r²SCAN predicts that Hg2SeTe (space group R3m) has a unit cell volume (hexagonal axes) of 391.2 Å³ and a number of formula units Z of 3.

rVV10 predicts that Sn2H2Cl4 (space group P21/c) has a unit cell volume of 391.5 Å³ and a number of formula units Z of 2.

GGA-PBEsol predicts that AlB2-type USi2 has a cell volume V (3 atoms) of 52.01 Å³.

SOGGA predicts that SrLu2O4 (space group Fd-3m) has a conventional cell volume (Z = 8) of 875.1 Å³ and a volume per atom of 15.63 Å³.

r²SCAN+D3(BJ) predicts that TaSn2S3Se3 (space group P3m1) has a unit-cell volume of 209.3 Å³, a number of formula units Z of 1 and a volume per atom of 23.26 Å³.

SevenNet-l3i5+D3(BJ) (machine-learned potential) predicts that tetradymite-type Sb2SeTe2 has a conventional cell volume (hexagonal axes, Z = 3) of 444.0 Å³ and a volume per atom of 29.60 Å³.

r²SCAN+rVV10 predicts that Ag11Cu4Ta4SbTe20 (space group P-4) has a unit cell volume (40 atoms) of 1185 Å³.

r²SCAN predicts that Ag2AlO2 (space group P-3m1) has a cell volume of 61.30 Å³, a number of formula units Z of 1 and a volume per atom of 12.26 Å³.

PET-OMAD-S (machine-learned potential) predicts that TaMo3 (space group Fm-3m) has a unit-cell volume of 252.8 Å³, a number of formula units Z of 4 and a volume per atom of 15.80 Å³.

r²SCAN predicts that ZrNbAl4 (space group F-43m) has a unit cell volume of 399.4 Å³ and a number of formula units Z of 4.

optB88-vdW gives TaP (space group I41md) a unit cell volume of 128.0 Å³ and a number of atoms in the cell of 8.

r²SCAN-L gives Mo2IrSi3 (space group P4/mmm) a volume of the unit cell of 82.30 Å³ and a number of atoms in the cell of 6.

r²SCAN+D3(BJ) gives CdHgTe2 (space group P-4m2) a unit cell volume of 139.2 Å³ and a number of formula units Z of 1.

HSEsol predicts that Cs2HgSn3S8 (space group P212121) has a cell volume (56 atoms) of 1733 Å³.

r²SCAN gives LuCuAu2Cl6 (space group P-1) a unit-cell volume (10 atoms) of 256.3 Å³.

vdW-DF3-opt2 gives face-centered cubic Ir a volume of the conventional unit cell of 57.20 Å³ and a number of atoms in the cell of 4.